| compound | system | functional | E_bind (> 0 is attractive) for Ca_Hf⁻² + Si_Hf⁰ -> (Ca_Hf-Si_Hf)⁻² [eV] |
|---|---|---|---|
| monoclinic HfO2 | Ca dopant on a Hf site adjacent to a Si dopant on a Hf site | r²SCAN | 0.69 |